Simulation summary

compound, space group, case, functional, remark, result
Pb₂ZrTiO₆, P4mm, "point defect N_{O}, crystallographic site 4d, (x, y, z) = (0.26, 0.26, 0.35)", r2SCAN with HSE06 band edges, -, 0–0 transition energy for electron capture starting from charge state 0 2.66 eV
Cs₂XeF₆, Cmce, -, r²SCAN, -, ΔHf -1.6 eV atom⁻¹
Cu₃Fe₄V₆O₂₄, P1, -, HSE06, -, calculated minimum direct band gap 3.36 eV
AgSn₂Te₃, Immm, -, derived from r2SCAN and from the RPA on the volume (on r2SCAN's orbitals), -, RPA contraction 2.6 %
Ge₃SeTe₂, I4/mmm, -, revTPSS, -, median optical transition energy E_med 1.242 eV
BiScS₃, Pnma, -, r2SCAN+rVV10, -, ρ_calc 5.01 g/cm^3; formation energy with respect to competing phases 8 meV atom⁻¹; crystal binding energy relative to isolated atoms 4.51 eV atom⁻¹
Ho₂(C₂O₄)(HPO₃)₂·4H₂O, P1̄, -, r²SCAN, -, high-frequency relative permittivity 2.60; ionic permittivity 3.46; refr. index 1.61; birefringence δ 0.087; normal-incidence reflectivity from ε∞ 0.055; electronic polarizability 25.5 Å³ per formula unit
"Pt(100) [Fm3̄m]/BiOBr(001) [P4/nmm] interface, coincidence cell 2", -, -, r2SCAN+rVV10, this method failed a lab check: work of separation, W_sep 0.588 J/m^2